First-principles data

GaSnYZn (space group Pmmm, orthorhombic) / PBEsol / unit-cell volume 80.88 Å³ / number of atoms in the cell 4 / volume per atom 20.22 Å³
Ag$_{2}$S$_{4}$SnY (space group I$\bar{4}$m2, tetragonal) / r²SCAN / unit-cell volume (Z = 2) 339.8 Å³ / volume per atom 21.24 Å³
Er$_{2}$Rb$_{3}$S$_{6}$Tb (space group C2/m, monoclinic) / r²SCAN+rVV10 / unit-cell volume (24 atoms) 637.9 Å³
CeTe2 (space group P4/nmm) / r²SCAN+rVV10 / unit-cell volume 186.2 Å³ / number of formula units Z 2
S$_{2}$SeY$_{2}$ (space group C2/m, monoclinic) / SOGGA11 / unit-cell volume (Z = 4) 556.3 Å³ / volume per atom 27.81 Å³
alpha-quartz GeO2 (space group P3221) / SevenNet-l3i5 (machine-learned potential) / unit-cell volume (9 atoms) 129.7 Å³
Ge$_{2}$Mg$_{2}$S$_{3}$Te (space group Cm, monoclinic) / WC / unit-cell volume 337.7 Å³ / number of formula units Z 2
S$_{6}$Sn$_{3}$Te$_{2}$Ti (space group P3m1, trigonal) / rev-vdW-DF2 / unit-cell volume (Z = 1) 289.8 Å³ / volume per atom 24.15 Å³
Ca$_{6}$GaInO$_{2}$ (space group Fm$\bar{3}$m, cubic) / MACE-MPA-0 (machine-learned potential) / unit-cell volume (40 atoms) 919.6 Å³
AlCuMo$_{2}$Ru$_{4}$ (space group R$\bar{3}$m, rhombohedral) / r²SCAN+SOC / unit-cell volume (hexagonal axes, Z = 3) 332.6 Å³
IrPd$_{3}$Yb$_{2}$ (space group R$\bar{3}$m, rhombohedral) / SevenNet-l3i5 (machine-learned potential) / unit-cell volume (hexagonal axes) 332.6 Å³ / number of formula units Z 3 / volume per atom 18.48 Å³
Ag$_{2}$CdGeS$_{3}$Se (space group Cm, monoclinic) / BEEF-vdW / unit-cell volume 402.8 Å³ / number of formula units Z 2 / volume per atom 25.18 Å³